Computed values

Calculations on monoclinic IrSi₃P₃ [P2₁] with r2SCAN+SOC yield a thermopower S (undoped, best-conducting direction, 900 K) of -432 uV/K, an intrinsic S at T = 900 K along the principal axis with the second-largest σ of -327 uV/K and a Seebeck coeff. (intrinsic, 3rd most conductive direction, 900 K) of -285 uV/K.

Calculations on trigonal Ba₂PdPtO₆ [P3̄m1] with DFT (r2SCAN) yield a V_zz(Ba) of 17.0 ×10²¹ V/m², a η_Q(Ba) of 0.00, a magnitude of C_Q(Ba) of 96.8 MHz, a max. NQR freq. (Ba) of 48.4 MHz, a V_zz(O) of -13.5 ×10²¹ V/m² and a η_Q(O) of 0.16.

With DFT (r2SCAN), we obtain for orthorhombic CsTaB₂O₆ [Pmn2₁] a formation energy of -2.79 eV per atom.

With SevenNet-l3i5 (machine-learned potential), we obtain for tetragonal TiIr₂ [I4₁/amd] an average volume per atom of 14.8 A^3/atom.

With DFT (r2SCAN), we obtain for tetragonal Ba₂Mn₂OSe₂F₂ [I4/mmm] a highest lattice vibrational frequency of 417 cm-1, a maximum ω_LO(Γ) of 416 cm-1, a first moment of the normalized phonon density of states of 167 cm-1, a Θ_D from the first moment of the phonon DOS of 321 K, a largest phonon band gap of 0 cm-1 and a zero-point energy of 31.1 meV atom⁻¹.

With DFT (r2SCAN), we obtain for monoclinic Li₅TaO₅(110) surface [C2/m] (a half layer of O termination above Li, from the bulk band edges) a surface electron affinity (EA) of 1.66 eV.

Calculations on the (001) surface of LiHg2Cd4Ga [I4/mcm] with DFT (r2SCAN) yield a WF of 3.76 eV.

Calculations on the (110) surface of ZnInGaO4 [Cmcm] (ending in ZnGa over O, from the bulk band edges) with DFT (r2SCAN) yield a surface ionization energy of 6.46 eV.

With BEEF-vdW, we obtain for tetragonal Ta₄Ir [I4/m] an electronic density of states near the Fermi level (within about 0.2 eV) of 0.607 states/eV per atom.

With r2SCAN+rVV10 shifted to the HSE06 gap, we obtain for 2H-MoSe₂ [P6₃/mmc] a real part of the refractive index at 589 nm with the electric field perpendicular to c of 4.79 and a n_c(589 nm) of 3.43. Experiment gives it a refractive index of 4.22 (2H, single crystal, in the basal plane, 77 K, long-wavelength limit, n-type) and a refractive index of 4.93 (2H, at 590 nm, Kramers-Kronig reflectivity).

With DFT (r2SCAN), we obtain for tetragonal Mo₂Rh [I4/mmm] an average QTAIM charge of Mo of 0.35 e and an average QTAIM charge of Rh of -0.70 e.

Calculations on a vacancy on the oxygen sublattice in clinoenstatite-type MgGeO₃ (site 8f at 0.12 0.26 0.12) with r2SCAN with HSE06 band edges (remark: further charges may be stable) yield an E_ZPL (electron capture, initial charge +2) of 2.82 eV, a structural relaxation energy after a defect of charge +2 captures an electron of 2.44 eV, a mean phonon energy ħω for electron capture at q = +2 of 18 meV, a Huang–Rhys factor S (lower bound, electron capture, q = +2) of 136.1 and a classical ΔE_b for nonradiative electron capture at charge +2 of 0.02 eV.

Calculations on CrB-type SrSi(110) surface (Sr termination above Si) with DFT (r2SCAN) yield a Δz of surface Sr (positive away from the slab center) of 0.00 Å.

Calculations on the (001) surface of MgB2C [Cmcm] with DFT (r2SCAN) yield a surface energy σ of 1.52 J/m^2.

With DFT (r2SCAN), we obtain for orthorhombic Nb₇B₄C₄ [Immm] a percent a-axis strain at 1% volumetric strain of 0.32, a per cent change in b-axis length for a unit-cell volume change of 1 per cent of 0.33 and a percentage change in lattice constant c for a volume change of 1% of 0.35.

Calculations on triclinic Tl₂SiTe₃ [P1̄] with r2SCAN+rVV10 yield a V_zz(Si) of -1.70 ×10²¹ V/m² and a η_Q(Si) of 0.85.

With r2SCAN+SOC, we obtain for free carriers (electrons) in trigonal Ba₂CaO₃ [P3̄m1] a maximum S²σ/τ at 300 K of 11 ×10¹⁰ W/(m K² s), a maximum S²σ/τ at 600 K of 30 ×10¹⁰ W/(m K² s) and a maximum S²σ/τ at 900 K of 52 ×10¹⁰ W/(m K² s).

With DFT (LDA), we obtain for hexagonal diamond Si (+1% biaxial strain in the (11-20) plane) a lowest optical phonon frequency at Γ (imaginary shown as negative) of 98.64 cm-1.

With hybrid DFT (HSE06), we obtain for the (101) surface of Sr8Bi4OF2 [I4/mmm] (ending in SrO over Sr, from the bulk band edges) a surface ionization energy of 2.59 eV.

Calculations on rhombohedral Ba₃Rh(BO₃)₃ [R3̄] with DFT (r2SCAN) yield a Pugh ratio (K/G) of 2.21, a speed of longitudinal sound waves of 5.31 km/s, a v_t of 2.82 km/s, an average elastic wave velocity v_m of 3.15 km/s, a Debye temperature θ_D of 397 K and a minimal lattice thermal conductivity (k_min) of 1.1 W/m-K.

Calculations on hexagonal Cu₃Si [P6₃/mmc] with DFT (r2SCAN) yield a closest Cu–Si contact distance of 2.31 Å.

Calculations on Ti2NbSn [Ama2] with DFT (r2SCAN) yield a total DOS at the Fermi energy calculated with SOC of 1.09 per eV per atom.

Calculations on orthorhombic Eu₃CmV₄O₁₆ [C222] with DFT (r2SCAN) yield an electron effective mass m_n* (density of states) of 17 mₑ, an effective density of states in the conduction band at 300 K of 1.8e+21 cm⁻³, an energy difference from the first conduction band to the next with the same spin of 0.00 eV, an absolute energy difference between the majority- and minority-spin conduction band edges of 2.61 eV, a m_h of 13 mₑ and an effective hole mass for density of states calculations of 9.9 mₑ.

Calculations on monoclinic Na₃Ac₂BiS₆ [C2/m] with hybrid DFT (HSE06) yield a calculated band-gap energy of 3.59 eV.

Calculations on a chlorine-on-oxygen substitution in orthorhombic LaInO₃ (site 4c at 0.46 0.25 0.61, in the growth that favours it most) with r2SCAN with HSE06 band edges yield a formation energy (E_F = E_g/2) of 1.79 eV.

With r2SCAN+rVV10, we obtain for Mo2SeS3 [P63/mmc] a shear modulus G of 38 GPa and an elastic modulus of 92 GPa.

Calculations on orthorhombic Y₃SiS₂ [Immm] with DFT (r2SCAN) yield a ρλ figure of merit along the worst transport axis of 26.1 ×10⁻¹⁶ Ω m².

Calculations on cubic NaReF₆ [Fm3̄m] with DFT (PBEsol) yield a net magnetization of 0.25 Bohr magnetons per atom.

With DFT (r2SCAN), we obtain for monoclinic CuSbBO₅ [C2/c] a m_h* (⊥ bc plane) of 8.5 mₑ, a hole effective mass along the b axis of 8.6 mₑ and a c-axis hole effective mass of 10 mₑ.

With r2SCAN+rVV10, we obtain for monoclinic C₇H₁₂O₂ [P2₁] an electron effective mass m_n* (density of states) of 13 mₑ, an effective density of states in the conduction band at 300 K of 1.2e+21 cm⁻³, an energy difference between the first and second conduction bands of 0.00 eV, a m_h of 4.7 mₑ, an effective hole mass for density of states calculations of 7.0 mₑ and a valence-band effective DOS at 300 K of 4.6e+20 cm⁻³.

With DFT (r2SCAN), we obtain for orthorhombic Mo₃IrB₃ [Cmcm] a D(E_F) of 0.51 per eV per atom.

With DFT (r2SCAN), we obtain for monoclinic TaV₂Rh₃Ni₆ [C2/m] (+4.5% biaxial strain in the (100) plane, other dimensions held) an electronic density of states near the Fermi level (within about 0.4 eV) of 0.984 states/eV per atom, an E(ε) − E(0) of 80.44 meV atom⁻¹ and an average in-plane stress (tensile positive) of 20.87 GPa.